According to PBEsol, C15 Al₂Sc in Fd3̄m, #227 has a unit cell volume of 427.2 Å³, a number of formula units Z of 8 and a volume per atom of 17.80 Å³.

According to PBE+U, monoclinic VCrLiO₃ in C2/m, #12 has a unit cell volume (Z = 4) of 229.0 Å³.

According to r2SCAN, monoclinic Zn₃MgHg₂S₄Se₂ in Pm, #6 has a unit cell volume of 277.6 Å³, a number of atoms in the cell of 12 and a volume per atom of 23.14 Å³.

At the PBEsol level, wurtzite beryllium sulphide shows a unit cell volume (Z = 2) of 56.79 Å³.

At the PBEsol level, orthorhombic CuCo₃Ti₈ in C222, #21 shows a unit cell volume of 346.6 Å³ and a number of formula units Z of 2.

According to HSE06, orthorhombic WMn₂ZnN₄ in Pmn2₁, #31 has a unit cell volume (16 atoms) of 205.1 Å³ and a volume per atom of 12.82 Å³.

At the SevenNet-l3i5+D3(BJ) (machine-learned potential) level, alpha-quartz germania in P3₁21, #152 shows a unit cell volume of 123.9 Å³ and a number of atoms in the cell of 9.

At the optB88-vdW level, cubic RuSrBa₂O₆ in Fm3̄m, #225 shows a unit cell volume of 636.5 Å³ and a number of formula units Z of 4.

At the HSE06 level, monoclinic Zn₂Cd₂MgO₅ in Cm, #8 shows a unit cell volume of 271.7 Å³ and a number of formula units Z of 2.

According to r2SCAN+rVV10, orthorhombic Ga₂GeTe in Pmc2₁, #26 has a unit cell volume of 209.6 Å³ and a number of atoms in the cell of 8.

According to PBEsol, Eu2CdZn in P4/mmm has a unit cell volume (4 atoms) of 104.0 Å³ and a volume per atom of 26.01 Å³.

According to PET-MAD-S 1.6 (machine-learned potential), trigonal Pb₃SeTe₂ in P3̄m1, #164 has a unit cell volume (Z = 1) of 199.6 Å³ and a volume per atom of 33.27 Å³.